formula, symmetry, case, lab value, method, remark, result
LaMg2NbN4, No. 31, temp. 600 K, -, r2SCAN, -, κ_lat 4.2 W m-1 K-1; κ_lat without phonon-isotope scattering 4.2 W m-1 K-1; lattice thermal conductivity including grain-boundary scattering (100 nm grains) 2.8 W m-1 K-1; lattice thermal diffusivity 1.6 mm²/s; volumetric specific heat at constant volume 2.55 MJ/(m³ K); anharmonic phonon linewidth as a percentage of phonon frequency (weighted by heat capacity) 2.7
scandium oxide (Sc2O3), No. 12, -, Sc2O3 (Ia-3): band gap = 6.0 eV (approximate), DD-PBE0, -, computed E_gap 5.87 eV
SrCd5Cl12, No. 12, -, -, r²SCAN+rVV10, -, mean Bader basin volume V_Bader of Sr 18.2 Å³; mean Bader basin volume V_Bader of Cd 16.0 Å³; mean Bader basin volume V_Bader of Cl 30.0 Å³
TaAgAl2, P4/mmm, -, -, r2SCAN, -, spectral reflectance R(λ) at 450 nm 50 %; spectral reflectance R(λ) at 550 nm 50 %; spectral reflectance R(λ) at 633 nm 53 %; spectral reflectance R(λ) at 650 nm 54 %
BaBe8As6, R-3, -, -, r²SCAN + spin-orbit coupling, -, VB spin splitting 0.00 meV; valence-band spin-splitting strength αv 0.00 eV Å; conduction-band spin splitting 0.00 meV; conduction band spin splitting parameter αc 0.00 eV Å
amorphous 66SiO2–34CaO (mol%), -, -, -, r²SCAN+rVV10, a learned potential made the glass, average Born effective charge of Ca 2.35 e; average Born effective charge of O -1.72 e; average Born effective charge of Si 3.11 e
B5P2As2Sb, R3m, -, -, HSEsol, -, computed minimum direct band gap 2.492 eV
Ni6MnFe2Si3O16, R3m, -, -, HSE06, -, computed E_gap 2.20 eV
molybdenum trioxide-II, No. 11, "V_O center, 2e site (0.6, 0.25, 0.18), in equilibrium with the decomposition products of the host", -, r²SCAN+rVV10 with HSE06 band edges, further charges may be stable, ΔEf(q = +2) with the Fermi energy at the VBM -2.89 eV; ΔEf(q = +1) with the Fermi energy at the VBM -0.85 eV; ΔEf(q = 0) with the Fermi energy at the VBM 1.71 eV
gamma-triphosphorus pentanitride, -, temp. 600 K, -, r2SCAN, -, median velocity of phonons carrying heat along the worst-conducting direction 3.5 km s⁻¹; median lifetime of heat-carrying phonons along the direction of lowest thermal conductivity 8.8 ps
Fe4Ni5, No. 139, -, -, MEAM (force field), -, lowest q = 0 optical phonon frequency ν_opt (minus sign if imaginary) 164.8 cm^-1
Sn2Te, No. 194, lattice parameters set to Pt2Te values, -, r²SCAN-L, -, density of electronic states g(E) within roughly 0.2 eV on either side of the Fermi level 0.471 states/eV per atom